Simulation summary

[DFT (PBE)] SnGe in P63mc: unit-cell volume (4 atoms) = 119.4 Å³
[r2SCAN meta-GGA] tetragonal Pb3MgS4 in P4/mmm, tetragonal: volume of the conventional unit cell (Z = 1) = 199.0 Å³
[DFT-LDA] ZrSnSSe3 in P3m1: cell volume V (Z = 1) = 140.6 Å³, volume per atom = 23.44 Å³
[DFT (PBEsol)] germanium-III: unit cell volume = 248.2 Å³, number of atoms in the cell = 12
[PET-MAD-S 1.6 (machine-learned potential)] cubic K2RbScCl6 in Fm-3m, cubic: unit-cell volume (40 atoms) = 1339 Å³, volume per atom = 33.47 Å³
[DFT (PBE)] Ga5AlN3Sb3 in P3m1: cell volume = 237.1 Å³, number of atoms in the cell = 12, volume per atom = 19.76 Å³
[r²SCAN+rVV10] monoclinic glycine silver nitrate in P21, monoclinic: unit cell volume = 543.6 Å³, number of atoms in the cell = 60
[r²SCAN+rVV10] monoclinic Sn2Sb2Se5 in C2/m, monoclinic: unit cell volume = 503.6 Å³, number of atoms in the cell = 18
[r²SCAN+rVV10] monoclinic BePtSe3 in C2/m, monoclinic: volume of the conventional unit cell (Z = 4) = 420.2 Å³
[r2SCAN meta-GGA] tetragonal lead fluoride in I41/amd, tetragonal: unit cell volume (Z = 4) = 281.3 Å³, volume per atom = 23.44 Å³
[PET-OMat-S (machine-learned potential)] KLiNb2O6 in R3m: volume of the conventional unit cell (hexagonal axes) = 517.8 Å³, number of atoms in the cell = 30, volume per atom = 17.26 Å³
[DFT (PBEsol)] monoclinic Cu2CaGeTe4 in C2, monoclinic: unit cell volume = 479.1 Å³, number of atoms in the cell = 16